Simulation summary

Al1 B2 In1 N4 (P3m1) by optB88-vdW -> unit cell volume (8 atoms) 75.90 Å³, volume per atom 9.487 Å³
Mo1 P1 (Cmcm) by TM -> volume of the unit cell (8 atoms) 109.8 Å³
N6 Nb1 Ru2 Zr3 (P3m1) by DFT-PBEsol -> cell volume (12 atoms) 128.1 Å³
CaMgSi2O6 diopside by revPBE+D3 -> unit cell volume (40 atoms) 441.2 Å³
Mg1 Nb1 Rh2 (Fm-3m) by AM05 -> volume of the conventional unit cell 241.8 Å³, number of formula units Z 4
Bi1 Cl4 Cu1 (Cmmm) by DFT-PBE (remark: doubtful) -> cell volume 324.9 Å³, number of formula units Z 2
As2 In6 P3 Sb1 (P-4m2) by DFT-PBEsol -> unit cell volume 333.2 Å³, number of formula units Z 1
Cl1 Cs2 Ga1 H4 (P4/mmm) by PET-MAD-S 1.6+D3(BJ) (machine-learned potential) -> unit cell volume 215.2 Å³, number of atoms in the cell 8
La1 Lu5 O12 W1 (P1) by DFT-r2SCAN -> volume of the conventional unit cell 253.0 Å³, number of formula units Z 1, volume per atom 13.31 Å³
Al1 Fe2 Ga1 Rh2 Ti2 (P-4m2) by DFT-HSE06 -> unit cell volume (8 atoms) 103.4 Å³, volume per atom 12.93 Å³
In1 Pd1 Si1 (I4mm) by PW91 -> unit cell volume 112.0 Å³, number of atoms in the cell 6
Bi1 F7 Ru1 (I4/m) by r2SCAN+rVV10 -> unit-cell volume 523.4 Å³, number of formula units Z 4
In1 Pd3 (Pm-3m) by DFT-HSE06 -> conventional cell volume 64.19 Å³, number of atoms in the cell 4
Al3 Cu2 Ni1 Zr3 (P-62m) by MACE-MPA-0 (machine-learned potential) -> conventional cell volume (9 atoms) 147.9 Å³
In10 N1 P1 (P2/m) by DFT-HSE06 -> unit cell volume (Z = 1) 289.2 Å³
matlockite-type BaFBr (P4/nmm) by PET-OMat-S+D3(BJ) (machine-learned potential) -> volume of the unit cell 153.6 Å³, number of formula units Z 2, volume per atom 25.60 Å³